{"formula": "ordered AlSe0.5S0.5", "sg": "P-6m2, no. 187", "xc": "PET-OMat-S+D3(BJ) (machine-learned potential)", "unit cell volume [Å³]": 182.9, "number of atoms in the cell": 8}
{"formula": "Fe4V5P4", "sg": "I4/m, no. 87", "xc": "r2SCAN meta-GGA", "unit cell volume (Z = 2) [Å³]": 316.4, "volume per atom [Å³]": 12.17}
{"formula": "HfPbS3", "sg": "Pnma, no. 62", "xc": "r2SCAN+rVV10", "unit cell volume (Z = 4) [Å³]": 469.6, "volume per atom [Å³]": 23.48}
{"formula": "TiSTe", "sg": "I212121", "xc": "DFT (PBEsol)", "unit cell volume (Z = 4) [Å³]": 339.2}
{"formula": "WTa2B6", "sg": "R-3m, no. 166", "xc": "MACE-MPA-0 (machine-learned potential)", "unit cell volume (hexagonal axes, Z = 3) [Å³]": 246.3}
{"formula": "Al2Mo3Ti3C4", "sg": "P3m1, no. 156", "xc": "SevenNet-l3i5 (machine-learned potential)", "unit cell volume (Z = 1) [Å³]": 150.9, "volume per atom [Å³]": 12.58}
{"formula": "VTl3F6", "sg": "R-3m, no. 166", "xc": "r2SCAN+U", "unit cell volume (hexagonal axes, 30 atoms) [Å³]": 579.9}
{"formula": "wurtzite ZnO", "sg": "P63mc, no. 186", "xc": "MS2", "unit cell volume (4 atoms) [Å³]": 47.08}